DFT results

formula & space group & method & remark & net moment per formula unit [μB] \\
\hline
CrFeBi$_{2}$ & No. 164 & DFT-PBE & another spin order may be lower & 4.65 \\